crystal & symmetry & method & result \\
\hline
scandium monotelluride & P6$_{3}$/mmc, no. 194 & DFT (PBE) & conventional cell volume 206.3 Å³; number of formula units Z 4 \\
cubic KPbCl$_{3}$ & - & LAK & conventional cell volume (Z = 1) 184.7 Å³ \\
rubidium hexafluorohafnate(IV) & Cmcm, no. 63 & DFT (r2SCAN) & conventional cell volume (36 atoms) 564.1 Å³ \\
Al3 C2 Hf6 N1 & C2/m, no. 12 & PET-OMat-S (machine-learned potential) & conventional cell volume (Z = 2) 394.0 Å³; volume per atom 16.41 Å³ \\
Ag2 S6 Ta3 Te1 & Amm2, no. 38 & DFT (r2SCAN) & conventional cell volume 470.9 Å³; number of atoms in the cell 24; volume per atom 19.62 Å³ \\
AgCuCrF6 & C2/c & r²SCAN+U & conventional cell volume (Z = 4) 491.8 Å³ \\
C1 N1 Zr2 & R$\bar{3}$m, no. 166 & PW91 & conventional cell volume (hexagonal axes, 12 atoms) 152.0 Å³ \\
Mn3 Te4 Zn1 & I$\bar{4}$2m, no. 121 & DFT (r2SCAN) & conventional cell volume 491.8 Å³; number of formula units Z 2 \\
Ba1 O3 Y1 & Imma, no. 74 & SevenNet-l3i5 (machine-learned potential) & conventional cell volume (20 atoms) 347.6 Å³; volume per atom 17.38 Å³ \\
iron cyanamide & P6$_{3}$/mmc, no. 194 & r²SCAN+rVV10 & conventional cell volume (Z = 2) 80.48 Å³ \\
Ge1 Si1 Te2 Ti1 Zr1 & Pmm2, no. 25 & DFT (LDA) & conventional cell volume (6 atoms) 118.6 Å³; volume per atom 19.76 Å³ \\
Ca3Y3AsP2S3 & Cm & PET-MAD-S 1.6 (machine-learned potential) & conventional cell volume (Z = 2) 571.3 Å³ \\